Computed values

La3P4Pd7 in C2/m was studied in r2SCAN, where its volume equals 18.6 Å³/atom.
AuMn3Zr2 in P63/mmc was studied in r2SCAN, where its shear modulus equals 78 GPa and its Young's modulus equals 190 GPa.
Within HSEsol, Al6As4InSb3 in C2/m (at 4 GPa) is found to have a computed band gap of 0.00 eV.
Within r²SCAN shifted to the HSE06 gap, FNa3Te in Pm-3m is found to have an onset of direct absorption at 10 per μm of 4.13 eV, a direct absorption at 589 nm of 0.00 per μm and an efficiency of an ideal solar cell 0.5 μm thick by direct absorption of 1.1 %.
Within r2SCAN, C3Ta2Ti in Immm (on the lattice of HfTa2C3) is found to have a lowest optical phonon at the zone centre (negative if imaginary) of 112.4 cm⁻¹.
Within r²SCAN+U, LiFe2Rh3O8 in P4332 is found to have a largest atomic moment of 3.71 μB, a magnetisation of 0.00 T and a lead of parallel spins over the best other order of -26 meV per magnetic atom.
Within r2SCAN, FeHf5Ru4 in P4/mmm is found to have a computed band gap of 0.00 eV.
Ho5CoSb2 in Pnma was studied in r²SCAN+rVV10, where its elastic constant (C44) equals 57.9 GPa, its elastic constant (C55) equals 33.6 GPa and its elastic constant (C66) equals 55.0 GPa.
Ag2BPd6 in Fm-3m was studied in r2SCAN, where its volume equals 14.7 Å³/atom.
Within r2SCAN, AuBa2O6Sc in Fm-3m is found to have a vibrational free energy (50 K) of 56 meV/atom, a vibrational free energy (100 K) of 54 meV/atom, a vibrational free energy (200 K) of 42 meV/atom, a vibrational free energy (298 K) of 22 meV/atom, a vibrational free energy (600 K) of -77 meV/atom and a vibrational free energy (1000 K) of -265 meV/atom.
Within r²SCAN+rVV10 with HSE06 band edges, Pnma SrGd2O4 (100) deposited on P3121 BiPO4 (0001) (remark: 4f levels left out) is found to have a valence offset (film less substrate) of 0.78 eV.
Within r2SCAN, the (100) surface of La2Mg4IrPd in Amm2 (ending in half a plane of Mg over Mg and LaIr) is found to have a work function of 3.27 eV.